compound & space group & method & theoretical onset above band gap [eV] & onset of direct absorption at 10 per μm [eV] & direct absorption at 589 nm [per μm] & efficiency of an ideal solar cell 0.5 μm thick by direct absorption [%] \\
\hline
MgNa$_2$Se$_4$Zn$_2$ & C2/m, #12 & r2SCAN shifted to the HSE06 gap & 0.32 & 3.91 & 0.00 & 8.2 \\
CsF$_6$HgNa & P312, #149 & r2SCAN shifted to the HSE06 gap & 0.02 & 3.51 & 0.00 & 4.6 \\
PaNF & R-3m & r2SCAN shifted to the HSE06 gap & 0.00 & 0.66 & 15 & 21.4 \\
AuCsNpS$_3$ & Cmcm, #63 & r2SCAN+rVV10 shifted to the HSE06 gap & 0.11 & 2.25 & 2.6 & 21.5 \\
Ca$_3$Hf$_3$N$_8$W & R$\bar{3}$m, #166 & r2SCAN shifted to the HSE06 gap & 0.68 & 2.63 & 1.2 & 14.8 \\
O$_2$Pb & I4$_1$/amd, #141 & r2SCAN shifted to the HSE06 gap & 0.93 & 2.09 & 10 & 8.7 \\
Ba2YAg5S6 & C2/m & r2SCAN shifted to the HSE06 gap & 0.26 & 3.27 & 0.00 & 10.0 \\
Cu$_2$F$_5$ & P$\bar{1}$, #2 & r2SCAN shifted to the HSE06 gap & 0.00 & 0.63 & 25 & 19.3 \\